Computed values

tetragonal W2B (#140), Re on the W site, 1 out of 16 | r2SCAN+SOC | density of states N(E) averaged over approximately E_F ± 0.4 eV: 0.494 states/eV per atom